First-principles data

HSE06 gives SrMnSeO6 (P312) a high-frequency dielectric constant of 3.96, a refraction index of 1.99, a Δn of 0.370, a sub-bandgap reflectance of 0.110 and an electronic polarizability αe of 13.4 Å³ per formula unit.

HSE06 predicts that α-strontium carbodiimide has a high-frequency dielectric constant of 2.96, a refraction index of 1.72, a Δn of 0.301, a sub-bandgap reflectance of 0.070 and an electronic polarizability αe of 6.30 Å³ per formula unit.